Computed values

Q: What does HSE06 give for a vacancy of O next to a vacancy of O in alpha-SnO (space group P4/nmm)?
A: The binding energy (> 0 is attractive) for E_F at the VBM is -0.02 eV, the binding energy (> 0 is attractive) for E_F at midgap is 0.57 eV, the binding energy (> 0 is attractive) for E_F at the CBM is 0.57 eV and the binding energy (> 0 is attractive) for neutral pair from neutral constituents is 0.57 eV.

Task: estimate the r2SCAN result for Al on Ge's site next to interstitial Li in diamond-cubic Ge (space group Fd-3m).
Answer: binding energy (> 0 is attractive) for Al_Ge′ + Li_i• → (Al_Ge-Li_i)× 0.32 eV